When BBa₃O₃Sb [P6₃/mmc, #194] is calculated with r2SCAN+rVV10 and r2SCAN, the Fröhlich coupling constant α for electrons is 2.72, the electron-polaron binding energy E_b is 89 meV, the polaronic electron mass is 2.2 m₀, the Fröhlich polaron coupling constant for holes is 2.79, the hole polaron binding energy is 92 meV and the ⟨ħω_LO⟩ is 31 meV.

When sulvanite-type Cu₃NbS₄ is calculated with r2SCAN, the Fröhlich coupling constant α for electrons is 0.143, the electron-polaron binding energy E_b is 7.4 meV, the polaronic electron mass is 1.3 m₀, the Fröhlich polaron coupling constant for holes is 0.123, the hole polaron binding energy is 6.4 meV and the polaron mass for holes is 0.95 m₀.

When Sc2O2S [P-3m1] is calculated with r2SCAN, the Fröhlich coupling constant α for electrons is 1.51, the electron-polaron binding energy E_b is 105 meV, the polaronic electron mass is 1.1 m₀, the Fröhlich polaron coupling constant for holes is 1.73 and the hole polaron binding energy is 120 meV.

We ran r2SCAN on Ag₅Ba₂LaS₆ [C2/m, #12] and found that its Fröhlich coupling constant α for electrons is 1.58, its electron-polaron binding energy E_b is 45 meV, its polaronic electron mass is 0.87 m₀, its Fröhlich polaron coupling constant for holes is 2.00, its hole polaron binding energy is 57 meV and its polaron mass for holes is 1.5 m₀.